{"formula": "PdGe₂Te₄", "sg": "R3̄m", "xc": "r²SCAN+rVV10", "layer strain when freed [%]": 0.0, "layer spacing in the crystal [Å]": 13.18, "shortest contact between layers [Å]": 4.04}
{"formula": "Na₄NiSeO₆", "sg": "C2", "xc": "r²SCAN+U", "field gradient Vzz (Ni) [×10²¹ V/m²]": 1.07, "field gradient's asymmetry (Ni)": 0.34, "quadrupole coupling size (Ni) [MHz]": 4.20, "highest NQR line (Ni) [MHz]": 2.14, "field gradient Vzz (Se) [×10²¹ V/m²]": -1.83, "field gradient's asymmetry (Se)": 0.31}
{"formula": "SrPtGa₂", "sg": "R3̄m", "xc": "BEEF-vdW", "density of states within about 0.2 eV of the Fermi level [states/eV per atom]": 0.831, "mean Fermi velocity [10⁵ m/s]": 4.305}
{"formula": "FrCs₃At₄", "sg": "Im3̄m", "xc": "r2SCAN", "formation energy [eV/atom]": -1.81}
{"formula": "triclinic Cu₄O(AsO₄)₂", "xc": "r²SCAN+U", "Curie Weiss temperature [K]": -45}
{"formula": "Sc₂Co₃Ir", "sg": "R3̄m", "xc": "r2SCAN", "formation energy [eV/atom]": -0.39}
{"formula": "MnPtS4", "sg": "C2/m", "xc": "r2SCAN", "fastest magnon speed [km/s]": 15}
{"formula": "Pd₂Pt", "sg": "C2/m", "xc": "optB86b-vdW", "volume [Å³/atom]": 15.0}